MACE-MPA-0 (machine-learned potential) gives TiAu4Zn3 in Cmmm a cell volume V of 263.3 Å³ and a number of formula units Z of 2.
r²SCAN predicts that La2MgPt4Sb3 in P-4m2 has a unit-cell volume of 223.4 Å³ and a number of formula units Z of 1.
r²SCAN predicts that Ag3Cu2Al3 in R3m has a unit-cell volume (hexagonal axes, Z = 3) of 368.1 Å³ and a volume per atom of 15.34 Å³.
GGA-PBEsol predicts that LaBiRuAlO6 in R3 has a unit-cell volume (hexagonal axes, 30 atoms) of 344.6 Å³ and a volume per atom of 11.49 Å³.
r²SCAN gives K2CuCl4 in P4/mmm (remark: not the ground state) a volume of the unit cell of 205.0 Å³, a number of formula units Z of 1 and a volume per atom of 29.29 Å³.
r²SCAN predicts that Hf4Te3Se5 in Pm has a volume of the unit cell of 335.1 Å³ and a number of formula units Z of 1.
MACE-MPA-0 (machine-learned potential) gives Co2HfSi2 in I4/mmm a unit-cell volume (Z = 2) of 134.9 Å³.
r2SCAN+D3(BJ) gives CaPd2PAs in I4mm a volume of the unit cell (Z = 2) of 174.0 Å³.